DFT results

According to HSE, Ag2SnS2Se in Cmc21 has a cell volume V of 622.1 Å³ and a number of formula units Z of 4.
According to r²SCAN, MoMn<sub>2</sub>Pt<sub>9</sub> in P4/mmm has a unit cell volume of 181.1 Å³, a number of formula units Z of 1 and a volume per atom of 15.09 Å³.